{"formula": "Cs2LiTlCl6", "sg": "#225", "xc": "AM05", "unit-cell volume (Z = 4) [Å³]": 1153}
{"formula": "Ti3HfAl2C2", "sg": "#156", "xc": "OFR2", "unit-cell volume (8 atoms) [Å³]": 115.2}